Computed values

Calculations on Sn4Fe3V3 (R3m, No. 160) with r²SCAN yield a volume of the unit cell (hexagonal axes) of 509.4 Å³, a number of formula units Z of 3 and a volume per atom of 16.98 Å³.
Calculations on ReB4 (P6_3/mmc, No. 194) with GGA-PBE yield a volume of the unit cell of 80.70 Å³ and a number of atoms in the cell of 10.